Simulation summary

Formula & Space group & Functional & Result \\
\hline
Al$_{3}$AsS$_{6}$ & R3, No. 146 & r2SCAN & density 2.37 g/cm³; energy above competing phases 108 meV/atom; cohesive energy 4.00 eV/atom \\
Mn$_{4}$CdZn$_{2}$Al & I4/mmm, No. 139 & r2SCAN & density 6.65 g/cm³; energy above competing phases 81 meV/atom; cohesive energy 2.62 eV/atom; states at Fermi level 0.46 per eV per atom \\